Calculated properties

1. CuFeAlSe4 in P4122, No. 91: r2SCAN meta-GGA cell volume (28 atoms) 551.6 Å³, volume per atom 19.70 Å³